Simulation summary

- Ti4AlN5 in R-3m: DFT (PBEsol) conventional cell volume (hexagonal axes, Z = 3) 274.1 Å³, volume per atom 9.138 Å³
- AlZn3 in R-3m, No. 166: r2SCAN meta-GGA cell volume V (hexagonal axes) 178.4 Å³, number of formula units Z 3
- Zr3PdCu2Al3 in P-62m, No. 189: HSE06 hybrid DFT cell volume V 152.4 Å³, number of formula units Z 1
- ordered La3In0.5Ga0.5 in P4/mmm, No. 123: r2SCAN+rVV10 unit cell volume 245.4 Å³, number of atoms in the cell 8
- Ni2PdPt3Sb6 in R-3, No. 148: r2SCAN+rVV10 unit-cell volume (hexagonal axes, Z = 3) 697.6 Å³
- Mn4Ni5 in I4/mmm, No. 139: DFT (PBEsol) (remark: not the ground state; doubtful) conventional cell volume 185.4 Å³, number of formula units Z 2
- MnFeSn4 in I422, No. 97: MACE-MPA-0 (machine-learned potential) conventional cell volume (Z = 2) 236.2 Å³
- ScFe in Pm-3m: r2SCAN meta-GGA cell volume V 34.04 Å³, number of atoms in the cell 2, volume per atom 17.02 Å³